r²SCAN with HSE06 band edges predicts that Zr on Lu's site in LuBiO3 (space group C2/c) (site 4c at 0.25 0.25 0) has a 300 K emission peak width (FWHM) for capture of a VBM hole by the 0 charge state of 0.69 eV.

r²SCAN+SOC gives a neutral Y-on-Mg antisite in Mg3Y3PtCuZn (space group P3) (27-atom cell) a density of states N(E) averaged over approximately EF ± 0.4 eV of 0.714 states/eV per atom.

r²SCAN+U gives RaPuO4(OH)·H2O (space group P-1, #2) a H 1s electron count per atom (filled states) of 0.3 and a DOS-weighted average of E − E_VBM over occupied H 1s states of -6.32 eV.

r2SCAN meta-GGA predicts that Mg8Rh2Zn (space group C2/m, #12) has a CIELAB lightness of 85, a CIELAB red-green coordinate a* of -1, a b* coordinate in CIELAB colour space of 1 and a metric chroma C*ab of 2.

r²SCAN+U gives Fe3O10Sr4 (space group P-1, #2) a conduction-band effective mass at 19° to the b direction of 0.78 m_0, an electron effective mass along an axis tilted 20 degrees from [01−1] of 1.7 m_0 and a CB effective mass me* at 21° from the a* direction of 2.6 m_0.

HSE06 hybrid DFT predicts that CGe3Hf3Sn (space group P3m1, #156) has a lowest zone-center optical phonon frequency (negative if imaginary) of -32.33 cm⁻¹.

r2SCAN meta-GGA gives TiRu4AlSi2 (space group P4/mmm) a heat of formation of -0.86 eV/atom.

r²SCAN+rVV10 predicts that HfP4Sr2Th (space group P2/m, #10) has an ε2^inter(0.5 eV) of 1.8, an ε2^inter(0.75 eV) of 3.6, an ε2^inter(1 eV) of 7.2, an ε2^inter(1.25 eV) of 8.9, an ε2^inter(1.5 eV) of 9.1 and an ε2^inter(2 eV) of 12.

HSE06+SOC predicts that BiScSe3 (space group P2_1/m, #11) has a S_undoped(600 K) with DOS scattering of -84 μV/K.

MS-PBEl predicts that MnN3Sr3 (space group P6_3/m, #176) has a magnetic moment per atom of 0.17 μB per atom.

r2SCAN meta-GGA gives BaF6Tl2Zn (space group R-3, #148) a distance to the convex hull of 65 meV/atom, an E_coh per atom of 4.04 eV/atom, a crystallographic density Dx of 6.65 g/cm3 and a formation energy per atom including spin-orbit coupling of -2.708 eV/atom.

r2SCAN meta-GGA gives Sc4CoIr (space group C2/c) an average partial charge on scandium by Bader partitioning of 1.36 e, an average partial charge on cobalt by Bader partitioning of -2.23 e and an average partial charge on iridium by Bader partitioning of -3.21 e.

r²SCAN+rVV10 shifted to the HSE06 gap gives CrP2RbS2Se5 (space group C2, #5) an index of refraction at 589 nm almost perpendicular to the ab-plane of 2.52, a RI at 589 nm (along b) of 2.71 and a n(589 nm) at 3° from the a axis of 2.87.

r²SCAN+rVV10 gives a (01-12) slab of MgSnF6 (magnesium hexafluorostannate) (space group R-3, #148) (against: Si) a surface ionization energy (IE) calculated with a semilocal XC functional of 11.38 eV and a depth of the conduction band minimum below the vacuum level in semilocal DFT of 5.08 eV.

r2SCAN meta-GGA gives BaPt6Sb4 (space group I-42m) a CIELAB lightness of 77, a CIELAB red-green coordinate a* of 1, a b* coordinate in CIELAB colour space of 3 and a metric chroma C*ab of 3.

the bands' velocities (r²SCAN, with PBEsol's spin-orbit correction) gives Hf3C2N (space group Immm) (spin-orbit: if heavy) a Drude plasma frequency from r2SCAN, SOC-corrected where applicable of 5.80 eV.

DFT (PBEsol) predicts that ZnIn2S2Se2 (space group P1) (at 4 GPa) has a theoretical smallest direct gap of 1.126 eV.

r2SCAN meta-GGA predicts that MgO4SnZn (space group Imma, #74) has a lowest zone-center optical phonon frequency (negative if imaginary) of 116.2 cm⁻¹, a Tr(κL)/3 at 300 K of 20.10 W/(m·K) and a mean phonon thermal conductivity κph at 300 K, excluding phonon-isotope scattering of 20.75 W/(m·K).

r2SCAN meta-GGA gives AgInLa2 (space group P4/mmm, #123) an average partial charge on lanthanum by Bader partitioning of 1.23 e, an average partial charge on silver by Bader partitioning of -1.22 e and an average partial charge on indium by Bader partitioning of -1.23 e.

r2SCAN meta-GGA gives Al17Mg2 (space group R-3m, #166) a heat of formation of 0.10 eV/atom.

r²SCAN and PBEsol+U predicts that S8TlV5 (space group Cm, #8) has a largest thickness-shear coupling k² of 0.5 %, a maximum e31,f of 0.29 C m⁻² and a maximum thin-film energy harvesting figure of merit of 0.31 GPa.

r2SCAN meta-GGA gives As4Pt4Ti3 (space group I-42m, #121) a heat of formation of -0.83 eV/atom.

r²SCAN+rVV10 predicts that Cl9K3Sb2 (space group P-3m1, #164) has a K 3p electron count per atom (filled states) of 6.0, a DOS-weighted average of E − E_VBM over occupied K 3p states of -13.88 eV, a Sb 5s electron count per atom (filled states) of 1.9, a DOS-weighted average of E − E_VBM over occupied Sb 5s states of -7.83 eV, a Sb 5p electron count per atom (filled states) of 2.0 and a Cl 3p electron count per atom (filled states) of 5.5.

r2SCAN meta-GGA gives Ga2Pd6Sb (space group P-62m, #189) a heat of formation of -0.54 eV/atom.